DFT results

WNi2 [P6/mmm] was studied in r2SCAN+rVV10, where its unit cell volume (3 atoms) equals 35.81 Å³.

Pu3Pb [P4mm] was studied in r2SCAN, where its unit cell volume equals 107.8 Å³, its number of formula units Z equals 1 and its volume per atom equals 26.95 Å³.

Within r2SCAN, Ta2S5 [#139] is found to have a cell volume V of 474.6 Å³ and a number of atoms in the cell of 14.

In2PdRh [#225] was studied in PET-OMat-S (machine-learned potential), where its unit cell volume equals 280.5 Å³ and its number of atoms in the cell equals 16.

TiO [Fm-3m] was studied in PBE, where its unit cell volume (Z = 4) equals 79.04 Å³.

Zn3CdSe3Te [#8] was studied in LDA, where its conventional cell volume equals 392.4 Å³ and its number of atoms in the cell equals 16.

Within PET-OMAD-S (machine-learned potential), SnPbSTe [#11] is found to have a unit cell volume (8 atoms) of 226.4 Å³ and a volume per atom of 28.30 Å³.

ordered InSb0.75As0.25 [#215] was studied in revPBE, where its unit-cell volume (8 atoms) equals 285.2 Å³.

Within PBEsol, CuIrHfSc [#216] is found to have a cell volume of 265.4 Å³, a number of formula units Z of 4 and a volume per atom of 16.59 Å³.

Within optB86b-vdW, In2AuNa [#63] is found to have a cell volume V (Z = 4) of 373.9 Å³.

Within PBEsol, Pb2Mn2PAs [Pmm2] is found to have a unit cell volume of 120.9 Å³ and a number of formula units Z of 1.

WO3 [#113] was studied in PET-OMat-S (machine-learned potential), where its unit-cell volume equals 229.6 Å³ and its number of atoms in the cell equals 16.

HgZn4Te5 [I-4m2] was studied in SevenNet-0 (machine-learned potential), where its volume of the conventional unit cell (20 atoms) equals 617.3 Å³.

Zn6Cu6Ca [#71] was studied in r2SCAN, where its volume of the unit cell equals 364.0 Å³, its number of formula units Z equals 2 and its volume per atom equals 14.00 Å³.

Within PBE, C15 Pd2Ca is found to have a unit-cell volume of 467.3 Å³ and a number of formula units Z of 8.

Within rev-vdW-DF2, Sn3MoSe8 [#164] is found to have a volume of the conventional unit cell of 296.7 Å³ and a number of formula units Z of 1.

Within r2SCAN+rVV10, PbHgGa2I8 [C2/m] is found to have a unit cell volume of 1015 Å³ and a number of atoms in the cell of 24.

Within LDA, AlLiNCl [#160] is found to have a cell volume (hexagonal axes) of 140.7 Å³ and a number of formula units Z of 3.

ZnPt2Co [#123] was studied in r2SCAN, where its cell volume equals 55.16 Å³, its number of formula units Z equals 1 and its volume per atom equals 13.79 Å³.

PtSnZrS4Se2 [#8] was studied in r2SCAN+rVV10, where its volume of the unit cell equals 420.1 Å³ and its number of formula units Z equals 2.

Within HSE06, SnAu2MgSSe3 [#8] is found to have a cell volume V (Z = 2) of 418.0 Å³ and a volume per atom of 26.13 Å³.

Ba2SbSnAs [#11] was studied in PET-OMat-S (machine-learned potential), where its conventional cell volume equals 401.2 Å³ and its number of atoms in the cell equals 10.

Within r2SCAN, RaZrTi5O3N5 [I4/mmm] is found to have a unit cell volume of 706.8 Å³ and a number of formula units Z of 4.

RbAgNdCl5 [C2/c] was studied in r2SCAN+rVV10, where its unit cell volume (32 atoms) equals 997.1 Å³.

Al4P3As [P-4m2] was studied in PBEsol, where its conventional cell volume equals 168.5 Å³ and its number of formula units Z equals 1.

Mg3S2Se [R3m] was studied in r2SCAN, where its unit cell volume (hexagonal axes) equals 429.3 Å³ and its number of atoms in the cell equals 18.

Fe6O7F5 [#1] was studied in r2SCAN+U, where its conventional cell volume equals 193.5 Å³ and its number of formula units Z equals 1.

Nb2OCl7 [#8] was studied in r2SCAN+D4, where its unit cell volume (40 atoms) equals 1045 Å³.

W5Mo4 [#12] was studied in PBEsol, where its unit cell volume (18 atoms) equals 280.0 Å³.

Within r2SCAN, ZrNb3Rh6 [P21/m] is found to have a unit-cell volume (Z = 2) of 311.4 Å³.

MgCa5S6 [#12] was studied in MACE-MPA-0 (machine-learned potential), where its cell volume (24 atoms) equals 539.5 Å³ and its volume per atom equals 22.48 Å³.

V2CsF6 [#74] was studied in r2SCAN+U, where its unit cell volume (36 atoms) equals 578.5 Å³.